Crystal & Space group & Case & Theory & Remark & Result & experiment \\
\hline
BaF$_{2}$(110)/AlNbO$_{4}$(110) stack, coincidence cell 2 & - & - & r2SCAN+rVV10 & - & ideal work of separation 1.16 J/m2; smallest cross-interface atomic separation 1.86 Å; potential step due to the interface dipole -1.62 eV & - \\
rhombohedral Ce$_{4}$HfO$_{10}$ & R-3m & - & r2SCAN shifted to the HSE06 gap & - & index of refraction at 589 nm for light polarized perpendicular to the c-axis 2.48; refractive index along the c axis at 589 nm 2.51 & - \\
Mg2HfGa5 & I4/mmm & (100) surface, 4.0 Å film & HISS & - & average DOS within approximately ±0.2 eV of the Fermi level 0.519 states/eV per atom & - \\
cubic antiperovskite Sr$_{3}$PbO & - & hole carriers & r2SCAN + SOC & The undoped crystal's own electrons and holes change the coefficient by 10 μV/K or more up to 10¹⁹ per cm³ at 300 K, up to 10¹⁹ at 600 K and up to 10²⁰ at 900 K, and the second set's often at heavier doping and lower temperature too. Those values hang on the gap, and on giving electrons and holes the same relaxation time. r2SCAN usually makes a gap too narrow. HSE06 gives these bands a gap of 0.02 eV & highest power factor normalised by the relaxation time at room temperature 5.2 ×10¹⁰ W/(m K² s); highest power factor normalised by the relaxation time at 600 K 9.9 ×10¹⁰ W/(m K² s); highest power factor normalised by the relaxation time at 900 K 15 ×10¹⁰ W/(m K² s) & - \\
SrIn2Se4 & Fddd & Se on In's site, site 32h at 0.09 0.0 0.95 & HSE06 & - & acceptor ionization energy (0/-) 1.14 eV; E$_{c}$ − ε(0/-) 1.41 eV; ε(-/3-) − E$_{v}$ 2.31 eV; E$_{c}$ − ε(-/3-) 0.24 eV & - \\
BiRuTe & P21/c & - & rev-vdW-DF2 & - & average volume per atom 23.7 Å3/atom & - \\
AgZnInTe3 & Cm & Sn on In's site & r2SCAN+rVV10 with HSE06 band edges & - & unpaired-electron count n$_{unp}$ at a net charge of +1 0.00; unpaired-electron count n$_{unp}$ at a net charge of 0 1; unpaired-electron count n$_{unp}$ at a net charge of -1 0.00 & - \\
AlB2-type thorium disilicide & - & - & r2SCAN & - & E$_{f}$ -0.63 eV/atom & formation enthalpy = -174.1 kJ/mol, or -0.6015 eV/atom (hexagonal, 298 K) \\
monoclinic Cu$_{2}$InGaTe$_{2}$Se$_{2}$ & C2 & Mg-for-Cu substitution, 2b (0, 0.27, 0.5) & HSE06 & - & ε(+/0) − E$_{v}$ 0.97 eV; donor ionization energy (+/0) 0.00 eV & - \\
Hg5ZnS3Se3 & P3m1 & I substituting for Se (site 1 of 3), 1 in 9 & vdW-DF-cx & doubtful: it includes the strain energy of another functional's geometry & substitution energy -0.02 eV & - \\
monoclinic TcI$_{3}$Br & P2$_{1}$/m & - & r2SCAN+rVV10 & - & E$_{f}$ -0.27 eV/atom & - \\
paraelectric barium monoaluminate & - & O vacancy, Wyckoff position 2c at (1/3, 2/3, 0.25), chemical potential limit giving the lowest defect formation energy & r2SCAN with HSE06 band edges & further charges may be stable; The perfect crystal gains by a distortion that a defect or a carrier set off in another calculation, so it is probably unstable at 0 K, and these numbers are for the undistorted form & charge-state +2 formation energy (E$_{F}$ at the VB maximum) -5.09 eV; charge-state +1 formation energy (E$_{F}$ at the VB maximum) -2.39 eV; charge-state 0 formation energy (E$_{F}$ at the VB maximum) 0.85 eV & - \\
amorphous Nb$_{18.8}$La$_{13.6}$O$_{67.5}$ & - & - & r2SCAN+rVV10 & a learned potential made the glass & harmonic c$_{V}$ at 100 K 0.189 J g⁻¹ K⁻¹; harmonic c$_{V}$ at 150 K 0.270 J g⁻¹ K⁻¹; harmonic c$_{V}$ at 200 K 0.331 J g⁻¹ K⁻¹; harmonic c$_{V}$ at 250 K 0.375 J g⁻¹ K⁻¹; harmonic c$_{V}$ at room temperature 0.407 J g⁻¹ K⁻¹; harmonic c$_{V}$ at 400 K 0.449 J g⁻¹ K⁻¹ & - \\
CaLaCrMoO6 & Pc & - & r2SCAN+U & - & effective DOS N$_{v}$ (T = 300 K) 2.6e+20 cm⁻³; VB1–VB2 splitting in the spin channel of the VBM 0.00 eV; depth of the opposite-spin valence-band top below the VBM 0.69 eV & - \\
CuAl(11-2)/RbI(110) stack, coincidence cell 3 & - & - & r2SCAN+rVV10 & - & smallest cross-interface atomic separation 2.78 Å; potential step due to the interface dipole 1.34 eV & - \\
amorphous Nb$_{10.8}$Ti$_{10.8}$Ta$_{8.4}$O$_{69.9}$ & - & - & r2SCAN+rVV10 & a learned potential made the glass & minimum thermal conductivity at room temperature (Cahill-Pohl model) 0.85 W m-1 K-1; high-temperature limit of the Cahill-Pohl minimum thermal conductivity 0.93 W m-1 K-1; longitudinal speed of sound 4.52 km/s; shear wave velocity 2.49 km/s & - \\
WMo3Te2Se6 & P3m1 & - & r2SCAN+rVV10 & - & V$_{zz}$ at the W nucleus -19.1 ×10²¹ V/m²; electric field gradient asymmetry η at the tungsten nucleus 0.00 & - \\
monoclinic PdCu$_{4}$Au & P2$_{1}$/m & - & r2SCAN & - & mean Bader charge on palladium atoms -0.26 e; mean Bader charge on copper atoms 0.19 e; mean Bader charge on gold atoms -0.51 e & - \\
rhombohedral Ag$_{3}$Bi$_{3}$ZrSe$_{8}$ & R-3m & - & r2SCAN+rVV10 shifted to the HSE06 gap & - & theoretical absorption onset relative to the band gap 0.71 eV; direct absorption edge (α = 10 μm⁻¹) 1.83 eV; coefficient of direct absorption for 589 nm light 30 per μm; ideal solar cell efficiency η (thickness L = 0.5 μm, direct absorption) 14.3 % & - \\
orthorhombic SrMg$_{2}$Pt & Cmcm & - & r2SCAN & - & E$_{f}$ -0.64 eV/atom & - \\
half-Heusler ScRhTe & - & - & MS2 & - & theoretical minimum direct energy gap 0.560 eV & - \\
amorphous Zr$_{17.5}$Bi$_{9.8}$Ti$_{7.7}$O$_{65}$ & - & - & r2SCAN+rVV10 & a learned potential made the glass & mass density ρ$_{m}$ 6.16 g/cc & - \\
monoclinic NaTl$_{2}$InBr$_{4}$ & P2/m & - & r2SCAN+rVV10 shifted to the HSE06 gap & - & theoretical absorption onset relative to the band gap 0.13 eV; direct absorption edge (α = 10 μm⁻¹) 3.14 eV; coefficient of direct absorption for 589 nm light 1.5 per μm; ideal solar cell efficiency η (thickness L = 0.5 μm, direct absorption) 19.6 % & - \\
tetragonal BaRuN & P4$_{2}$/mmc & - & MACE-MPA-0 (machine-learned potential) & - & elastic stiffness constant C$_{44}$ 20.59 GPa; ν (Hill average) 0.322; longitudinal acoustic velocity (polycrystalline average) 3.768 km/s; aggregate shear-wave velocity V$_{S}$ 1.931 km/s; Debye temperature from elastic constants 232.9 K & - \\